We ran DFT-HSE06 on CdCu₂I₄ (I4̄2m) and found that its lowest q = 0 optical phonon frequency ν_opt (minus sign if imaginary) is 44.86 cm⁻¹.
When UCo₂N₂ (C2/c) is calculated with DFT-r2SCAN, the calculated band-gap energy is 0.00 eV.
We ran DFT-r2SCAN on ZnMgSe₂ (I4̄2d) and found that its incompressibility is 57 GPa.
We ran HSE06 + SOC on holes in La3GaO6 (Cmc21) and found that its thermoelectric power at 300 K and a carrier density of 1e+18 cm⁻³ is 698 μV K⁻¹, its thermoelectric power at 300 K and a carrier density of 1e+19 cm⁻³ is 499 μV K⁻¹, its thermoelectric power at 300 K and a carrier density of 1e+20 cm⁻³ is 301 μV K⁻¹ and its thermoelectric power at 300 K and a carrier density of 1e+21 cm⁻³ is 109 μV K⁻¹.
We ran DFT-r2SCAN on PdNi₃ (I4/mmm) and found that its crystallographic density Dx is 9.99 g/cm³, its energy relative to competing phases is 48 meV atom⁻¹, its cohesive energy is 4.47 eV/atom and its DOS at EF is 1.25 per eV per atom.
When Al₂SrH₈ (C2/m) is calculated with DFT-r2SCAN, the Eg (r2SCAN, no SOC) is 4.00 eV.
When C₁₀H₆O₂ (P1̄) is calculated with r2SCAN+D3(BJ), the volume per atom is 9.7 Å³ per atom.
When a Cd dopant on an In site in TlSe-type GaInTe₂ (I4/mcm) (site fraction 1/8) is calculated with DFT-r2SCAN, the ΔE_sub is 0.65 eV.
When N on O's site in Mg5ZnO6 (C2/m) (site 4i at 0.25 0 0.75, in the growth that favours it most) is calculated with r2SCAN with HSE06 band edges, the defect formation energy with EF halfway between the VBM and CBM is 2.79 eV.
When CaNaAsO₄ (Pnma) is calculated with DFT-HSE06, the high-frequency dielectric constant is 2.57, the refractive index is 1.60, the refractive index anisotropy (Δn) is 0.015, the normal-incidence reflectance below the band gap is 0.054 and the electronic polarizability volume is 8.17 Å³ per formula unit.
When PtSrO₂ (Pmmm) is calculated with DFT-r2SCAN, the net magnetization is 0.00 μB per atom.
We ran DFT-r2SCAN on SnPdF₆ (P3̄1c) (evaluated at temperature T = 600 K) and found that its cubic anharmonic force as a percentage of the harmonic force at classical thermal displacements is 28, its percent 4-phonon contribution to τ⁻¹ of heat-carrying phonons is 25 and its Wigner coherence term as a percentage of total κL is 23.
We ran DFT-r2SCAN on Sn₄AlNi₃La₂ (P4̄m2) and found that its optical dielectric constant (real part, 633 nm) is 2.4 and its imaginary part of the dielectric function at 633 nm is 16.
We ran DFT-r2SCAN on La2Co3NiAs4 (P-4m2) and found that its PDOS(EF) of lanthanum 5d orbitals per eV per atom of La is 0.40, its PDOS(EF) of lanthanum 4f orbitals per eV per atom of La is 0.089, its PDOS(EF) of cobalt 3d orbitals per eV per atom of Co is 0.61, its PDOS(EF) of nickel 3d orbitals per eV per atom of Ni is 0.36, its PDOS(EF) of arsenic 4s orbitals per eV per atom of As is 0.023 and its PDOS(EF) of arsenic 4p orbitals per eV per atom of As is 0.21.
When Ti4GeN2 (Cmcm) is calculated with DFT-r2SCAN, the number of 2p electrons per nitrogen atom in filled states is 4.2 and the centre of gravity of the occupied N 2p states with respect to the Fermi energy is -5.37 eV.
We ran DFT-r2SCAN on double perovskite MgPb₂TeO₆ (R3̄) and found that its formation enthalpy is -1.62 eV/atom.